Calculated properties

According to r2SCAN+U, ZnWF6 (R-3) has a depth of the other spin channel's band edge below the valence band maximum of 2.95 eV and an energy separation between the spin-up and spin-down conduction band minima of 1.03 eV. According to DFT (r2SCAN), LiCdRuF6 (P-31c) has a depth of the other spin channel's band edge below the valence band maximum of 0.40 eV and an energy separation between the spin-up and spin-down conduction band minima of 1.20 eV. According to r2SCAN+U+rVV10, Br2I4K2V (C2/m) has a depth of the other spin channel's band edge below the valence band maximum of 0.01 eV and an energy separation between the spin-up and spin-down conduction band minima of 1.05 eV. At the r2SCAN+U level, Ba2CeNbO6 (I4/m) shows a depth of the other spin channel's band edge below the valence band maximum of 3.09 eV and an energy separation between the spin-up and spin-down conduction band minima of 0.06 eV. At the r2SCAN+U level, O5VY2 (C2/c) shows a depth of the other spin channel's band edge below the valence band maximum of 2.52 eV and an energy separation between the spin-up and spin-down conduction band minima of 0.69 eV. According to r2SCAN+U, Co2InO6Sn (R3) has a depth of the other spin channel's band edge below the valence band maximum of 0.05 eV and an energy separation between the spin-up and spin-down conduction band minima of 0.08 eV. According to r2SCAN+rVV10, F5OOs (Pna2_1) has a depth of the other spin channel's band edge below the valence band maximum of 2.03 eV and an energy separation between the spin-up and spin-down conduction band minima of 0.05 eV. According to DFT (r2SCAN), MgV4S8 (P-1) has a depth of the other spin channel's band edge below the valence band maximum of 0.34 eV and an energy separation between the spin-up and spin-down conduction band minima of 0.29 eV. At the DFT (r2SCAN) level, trigonal Cr2S3 shows a depth of the other spin channel's band edge below the valence band maximum of 0.05 eV and an energy separation between the spin-up and spin-down conduction band minima of 0.50 eV. At the r2SCAN+rVV10 level, C4H14CuK2N6O8 (P2_1/c) shows a depth of the other spin channel's band edge below the valence band maximum of 0.82 eV and an energy separation between the spin-up and spin-down conduction band minima of 1.64 eV. According to r2SCAN+U, Cr3FO12Sr5 (P2_1) has a depth of the other spin channel's band edge below the valence band maximum of 2.37 eV and an energy separation between the spin-up and spin-down conduction band minima of 0.88 eV. At the DFT (r2SCAN) level, CaNbO7Si2 (C2) shows a depth of the other spin channel's band edge below the valence band maximum of 3.49 eV and an energy separation between the spin-up and spin-down conduction band minima of 0.50 eV.